formula & symmetry & functional & volume of the unit cell [Å³] & number of formula units Z \\
\hline
Lu$_3$Ru$_2$Zn$_4$ & C2/m & SG4 & 318.0 & 2 \\